{"formula": "LiCd2Br2Cl3", "sg": "#156", "xc": "r2SCAN+D4", "mass per unit volume [g/cm³]": 4.00, "energy relative to competing phases [meV/atom]": 33}
{"formula": "cesium indium bromide (CsInBr2)", "sg": "#74", "xc": "r²SCAN", "mass per unit volume [g/cm³]": 4.43, "energy relative to competing phases [meV/atom]": 36, "E_coh [eV per atom]": 2.81}
{"formula": "CaAgBi", "sg": "P63/mmc", "xc": "r²SCAN", "mass per unit volume [g/cm³]": 7.23, "E_coh [eV per atom]": 3.02, "density of states at the Fermi energy [per eV per atom]": 0.03}
{"formula": "zinc nickel oxide (ZnNi2O4)", "sg": "#74", "xc": "r2SCAN+U", "mass per unit volume [g/cm³]": 5.76, "energy relative to competing phases [meV/atom]": 65}
{"formula": "SbTe", "sg": "#225", "xc": "r2SCAN+rVV10", "mass per unit volume [g/cm³]": 6.73, "energy relative to competing phases [meV/atom]": 139, "E_coh [eV per atom]": 2.62, "density of states at the Fermi energy [per eV per atom]": 0.59}
{"formula": "lithium silver arsenide (Li2AgAs)", "sg": "#194", "xc": "r²SCAN", "mass per unit volume [g/cm³]": 4.79, "energy relative to competing phases [meV/atom]": 2, "E_coh [eV per atom]": 2.77, "density of states at the Fermi energy [per eV per atom]": 0.04}
{"formula": "lithium iron aluminum oxide (Li2FeAlO4)", "sg": "#121", "xc": "r²SCAN", "mass per unit volume [g/cm³]": 3.21, "E_coh [eV per atom]": 5.22}
{"formula": "Sr2CdTeO6", "sg": "P21/c", "xc": "r²SCAN", "mass per unit volume [g/cm³]": 6.16, "energy relative to competing phases [meV/atom]": -31, "E_coh [eV per atom]": 4.57}